Computed values

Crystal & Symmetry & System & Theory & Transition level ε(+1/-1) measured from the VBM [eV] & Transition level ε(+1/-1) measured down from the CBM [eV] \\
\hline
Mg2PN3 & Cmc21 & interstitial H & r2SCAN with HSE06 band edges & 2.86 & 2.21 \\
CaLaGa3S7 & P21 & interstitial H & r2SCAN with HSE06 band edges & 1.94 & 1.39 \\